Calculated properties

With r2SCAN, we obtain for Sr2UO2N2 (No. 139) an E_hull of 30 meV/atom, a cohesive energy per atom of 5.81 eV atom⁻¹, a ρ_calc of 6.77 g/cm3 and an energy of formation including the spin-orbit interaction of -2.370 eV atom⁻¹.
Calculations on BaSr2Sb2 (No. 164) with r²SCAN+rVV10 yield an E_hull of 7 meV/atom, a cohesive energy per atom of 3.60 eV atom⁻¹, a ρ_calc of 4.39 g/cm3 and an energy of formation including the spin-orbit interaction of -1.265 eV atom⁻¹.
Calculations on SrNdCuSe2S (No. 63) with r2SCAN (remark: 4f levels left out) yield an E_hull of 2 meV/atom and a ρ_calc of 5.48 g/cm3.
Calculations on cristobalite-type BAsO4 (I-4) with r2SCAN yield an E_hull of 0.0 meV/atom, a cohesive energy per atom of 5.23 eV atom⁻¹ and a ρ_calc of 3.63 g/cm3. Measurements on BAsO4 (I-4) find a density of 3.64 g/cm³ (tetragonal, 298 K).
With r2SCAN, we obtain for Li4NH (I41/a) an E_hull of 0.0 meV/atom, a cohesive energy per atom of 2.70 eV atom⁻¹ and a ρ_calc of 1.24 g/cm3.
With r2SCAN, we obtain for BaAl4O7 (No. 15) an E_hull of 17 meV/atom, a cohesive energy per atom of 6.33 eV atom⁻¹ and a ρ_calc of 3.58 g/cm3.
Calculations on C14H18N2O5Zn (No. 15) with r²SCAN+rVV10 yield an E_hull of 146 meV/atom, a cohesive energy per atom of 4.75 eV atom⁻¹ and a ρ_calc of 1.89 g/cm3.
With r²SCAN+rVV10, we obtain for C17H20O2 (No. 2) an E_hull of 130 meV/atom, a cohesive energy per atom of 4.87 eV atom⁻¹ and a ρ_calc of 1.35 g/cm3.